Computed values

- TlInUCl6 [#163]: r²SCAN+U mean atoms-in-molecules (AIM) charge on Tl 0.81 e, mean atoms-in-molecules (AIM) charge on In 0.83 e, mean atoms-in-molecules (AIM) charge on U 2.43 e, mean atoms-in-molecules (AIM) charge on Cl -0.68 e
- C16H14F3N3O3 [#2]: r²SCAN+rVV10 carbon 2p occupation number per atom 2.5, VBM-referenced center of mass of the occupied C 2p partial DOS -5.72 eV, hydrogen 1s occupation number per atom 0.6, VBM-referenced center of mass of the occupied H 1s partial DOS -5.82 eV, oxygen 2p occupation number per atom 4.7, VBM-referenced center of mass of the occupied O 2p partial DOS -3.82 eV
- fergusonite LuNbO4 [C2/c], at 300 K: r2SCAN 50% quantile of the κ_L-weighted phonon frequency distribution 66 cm^-1, 90% quantile of the κ_L-weighted phonon frequency distribution 309 cm^-1
- Fe3CoPdCu [#156]: EAM (force field) (remark: without LO-TO splitting) highest phonon wavenumber at q = 0 (without LO–TO splitting) 265 cm^-1
- KCdZn2(BO3)2F [P-31c]: r2SCAN potassium 3p occupation number per atom 6.0, VBM-referenced center of mass of the occupied K 3p partial DOS -11.80 eV, cadmium 4d occupation number per atom 9.9, VBM-referenced center of mass of the occupied Cd 4d partial DOS -6.02 eV, zinc 3d occupation number per atom 9.9, VBM-referenced center of mass of the occupied Zn 3d partial DOS -4.24 eV
- CuScOSe [#129]: r²SCAN + spin-orbit coupling ratio of a-axis electrical conductivity to relaxation time at 900 K without doping 0.0038 ×10¹⁸ per Ω m s, intrinsic electrical conductivity in the c direction divided by the relaxation time at 900 K 0.0023 ×10¹⁸ per Ω m s
- BaLa2Sc2O7 [#136], V(O) center, site 8j at 0.3 0.3 0.29, in the growth that favours it most: r²SCAN with HSE06 band edges (remark: further charges may be stable) ΔH_f (E_F = E_VBM + E_g/2) -1.35 eV
- V5Mo2 [#12]: r2SCAN (remark: metallic, and in good metals electrons carry most of the heat) bulk/shear modulus ratio 4.22, v_l 6.08 km/s, transverse speed of sound 2.58 km/s, Debye velocity 2.92 km/s, T_Debye 361 K, theoretical minimum κ_L 1.1 W m-1 K-1